Simulation summary

With HSE06, we obtain for Ga2 O7 Pt2 [C2/m, No. 12] (temperature: 300) a four-phonon scattering fraction for heat-carrying phonons at room temperature (BTE, HSE06) of 4.8 % and a MFP below which phonons contribute 50% of κ_lat at room temperature (HSE06, BTE) of 87.6 nm.